Simulation summary

DFT (r2SCAN) predicts that a dilute Y solute in AlB2-type NbB2 in P6/mmm has a heat of solution of Y on Nb's site of -1.15 eV, a heat of solution of Y on Nb's site at saturation of 0.47 eV and a change of volume by one atom of Y on Nb's site of 6.3 Å³.